CoNi3 in Pmm2; DFT (r2SCAN); net moment per formula unit: 4.09 μB
Cu$_8$Cd$_3$Sn$_4$MoTe$_8$Se$_8$ in Cm; r2SCAN+rVV10 (remark: the magnetic order is undecided); net moment per formula unit: 1.29 μB
Li4Sr3Mg2Sb2S4 in P-3m1; r2SCAN+rVV10; net moment per formula unit: 0.00 μB
Sn3VS3Se5 in P3m1; r2SCAN+D3(BJ) (remark: another spin order may be lower); net moment per formula unit: 1.70 μB
CoWI$_5$ (cobalt tungsten iodide) in C2/m; r2SCAN+U+rVV10; net moment per formula unit: 0.00 μB
intermetallic Cs$_4$Pt$_3$Hg$_{10}$ in I4/mmm; DFT (r2SCAN); net moment per formula unit: 0.00 μB
Cu$_2$MgSiSe$_4$ in I-4; DFT (r2SCAN); net moment per formula unit: 0.00 μB
ScPd in Pm-3m; DFT-PBEsol; net moment per formula unit: 0.00 μB
RbCd$_4$As$_3$ (rubidium cadmium arsenide) in R-3m; DFT (r2SCAN); net moment per formula unit: 0.00 μB
Rb2V2Al2O7 in P1; DFT (r2SCAN) (remark: another spin order may be lower); net moment per formula unit: 4.00 μB
HCN (formonitrile) in Imm2; rev-vdW-DF2; net moment per formula unit: 0.00 μB
AlNbMoO$_7$ (aluminum niobium molybdenum oxide) in P2$_1$3; HSE06+D3; net moment per formula unit: 0.00 μB
SO (sulphur monoxide) in I4; r2SCAN+rVV10; net moment per formula unit: 0.00 μB
Be$_2$Hf$_7$O$_{16}$ (beryllium hafnium oxide) in Fm-3m; DFT (r2SCAN); net moment per formula unit: 0.00 μB
NaYCu$_2$O$_4$ (sodium yttrium copper oxide) in P4/mmm; DFT (r2SCAN); net moment per formula unit: 0.00 μB
BaCuNiF$_6$ (barium copper nickel fluoride) in C2; DFT-PBEsol (remark: another spin order may be lower); net moment per formula unit: 3.00 μB
Mo$_3$Te$_5$ (molybdenum telluride) in Cm; r2SCAN+rVV10 (remark: the magnetic order is undecided); net moment per formula unit: 0.37 μB
intermetallic CrRu$_5$Ir$_6$ in Cmmm; DFT (r2SCAN); net moment per formula unit: 0.00 μB
intermetallic MgMnCoPt in P4$_2$/mmc; DFT-PBEsol (remark: another spin order may be lower); net moment per formula unit: 4.08 μB
Ga$_2$Al$_4$O$_9$ (gallium aluminum oxide) in C2/m; DFT (r2SCAN); net moment per formula unit: 0.00 μB
intermetallic MnAu in P4/mmm; DFT (r2SCAN); net moment per formula unit: 0.00 μB
Ba3NbN3 in P63/m; DFT-PBEsol; net moment per formula unit: 0.00 μB
SrCa$_8$N$_6$ (strontium calcium nitride) in C2/m; DFT (r2SCAN); net moment per formula unit: 0.00 μB
ScU$_3$Cu$_8$Si$_8$ (scandium uranium copper silicide) in I4mm; DFT (r2SCAN) (remark: another spin order may be lower); net moment per formula unit: 7.46 μB